DFT results

Task: estimate the r²SCAN result for orthorhombic CuScZn (Amm2).
Answer: elastic constant C11 198 GPa, elastic constant C12 58.2 GPa, elastic constant C13 63.0 GPa, elastic constant C22 183 GPa, elastic constant C23 69.0 GPa and elastic constant C33 177 GPa

Q: What does r2SCAN+rVV10 give for La8P4S3 (C2/m)?
A: The elastic constant C11 is 168 GPa, the elastic constant C12 is 24.6 GPa, the elastic constant C13 is 26.8 GPa, the elastic constant C22 is 164 GPa, the elastic constant C23 is 28.7 GPa and the elastic constant C33 is 163 GPa.

Task: estimate the r²SCAN result for orthorhombic GaO6Y3 (Cmc21).
Answer: elastic constant C44 60.9 GPa, elastic constant C55 54.0 GPa and elastic constant C66 50.3 GPa

Task: estimate the r²SCAN result for monoclinic Ni5Si (C2/m).
Answer: elastic constant C46 -2.9 GPa

Q: What does r²SCAN give for CsScH2As2O8 (P-1)?
A: The elastic constant C44 is 28.7 GPa, the elastic constant C55 is 20.8 GPa, the elastic constant C66 is 22.7 GPa, the elastic constant C14 is 4.3 GPa, the elastic constant C15 is 2.0 GPa and the elastic constant C16 is 2.8 GPa.

Task: estimate the r²SCAN result for TiIrZn (Cmcm).
Answer: elastic constant C44 82.4 GPa, elastic constant C55 106 GPa and elastic constant C66 72.3 GPa

Q: What does r²SCAN give for tetragonal GaPdRhZr (I-4m2)?
A: The elastic constant C11 is 204 GPa, the elastic constant C12 is 183 GPa, the elastic constant C13 is 145 GPa, the elastic constant C33 is 261 GPa, the elastic constant C44 is 62.8 GPa and the elastic constant C66 is 134 GPa.

Task: estimate the r2SCAN+rVV10 result for YbBiCl6 (C2).
Answer: elastic constant C46 -0.6 GPa

Q: What does r2SCAN+rVV10 give for monoclinic C12H11N5O (P21)?
A: The elastic constant C11 is 33.6 GPa, the elastic constant C12 is 6.2 GPa, the elastic constant C13 is 14.0 GPa, the elastic constant C22 is 42.6 GPa, the elastic constant C23 is 5.7 GPa and the elastic constant C33 is 17.7 GPa.

Q: What does r²SCAN give for tetragonal MoZnZr2 (P4/mmm)?
A: The elastic constant C11 is 203 GPa, the elastic constant C12 is 107 GPa, the elastic constant C13 is 86.3 GPa, the elastic constant C33 is 156 GPa, the elastic constant C44 is 18.9 GPa and the elastic constant C66 is 53.2 GPa.

Task: estimate the r²SCAN result for orthorhombic NbNiP2 (Pnma).
Answer: elastic constant C44 118 GPa, elastic constant C55 86.2 GPa and elastic constant C66 138 GPa

Task: estimate the r2SCAN+rVV10 result for triclinic C6H7CdI2NO (P-1).
Answer: elastic constant C44 8.7 GPa, elastic constant C55 2.9 GPa, elastic constant C66 3.9 GPa, elastic constant C14 -3.9 GPa, elastic constant C15 1.4 GPa and elastic constant C16 -0.5 GPa

Task: estimate the r²SCAN result for cubic Na15Pb4 (I-43d).
Answer: elastic constant C11 21.7 GPa, elastic constant C12 11.1 GPa and elastic constant C44 10.9 GPa

Task: estimate the r2SCAN+rVV10 result for triclinic C8H8N2O3 (P-1).
Answer: elastic constant C44 12.0 GPa, elastic constant C55 11.2 GPa, elastic constant C66 9.9 GPa, elastic constant C14 0.5 GPa, elastic constant C15 6.3 GPa and elastic constant C16 -3.1 GPa

Q: What does r²SCAN give for tetragonal CrMnRh2 (P4/mmm)?
A: The elastic constant C11 is 248 GPa, the elastic constant C12 is 109 GPa, the elastic constant C13 is 148 GPa, the elastic constant C33 is 250 GPa, the elastic constant C44 is 140 GPa and the elastic constant C66 is 136 GPa.

Q: What does r²SCAN give for La2ScZrAs4 (P2/m)?
A: The elastic constant C11 is 151 GPa, the elastic constant C12 is 45.2 GPa, the elastic constant C13 is 61.6 GPa, the elastic constant C22 is 151 GPa, the elastic constant C23 is 61.5 GPa and the elastic constant C33 is 147 GPa.